Computed values

| Crystal | Functional | Remark | Result |
|---|---|---|---|
| amorphous SiO2-SrO-CaO (35 mol% SrO and 13 mol% CaO, balance SiO2) | r²SCAN with HSE06's shift | a learned potential made the glass | computed Tauc band gap 6.158 eV; n at 633 nm 1.636 |
| amorphous Al2O3-Nb2O5-TeO2 (21.9 mol% Al2O3 and 7.1 mol% Nb2O5, balance TeO2) | r²SCAN with HSE06's shift | a learned potential made the glass | computed Tauc band gap 3.805 eV; n at 633 nm 1.992 |
| amorphous Ge40Te38Se22 | r²SCAN with HSE06's shift | a learned potential made the glass; this method failed a lab check: Tauc gap, between like materials | computed Tauc band gap 0.587 eV |